ordered Mg₀.₇₅Hg₀.₂₅Te (P4̄3m), conduction-band electrons | r²SCAN with spin–orbit coupling | absolute Seebeck coefficient S(T = 900 K) at doping level N = 1e+18 cm⁻³ -480 uV/K | absolute Seebeck coefficient S(T = 900 K) at doping level N = 1e+19 cm⁻³ -287 uV/K | absolute Seebeck coefficient S(T = 900 K) at doping level N = 1e+20 cm⁻³ -123 uV/K
intermetallic Au₃AgIn₅ (I4̄m2) | PET-OMat-S (machine-learned potential) | frequency of the lowest Γ-point optical mode (negative values denote imaginary frequencies) 32.40 1/cm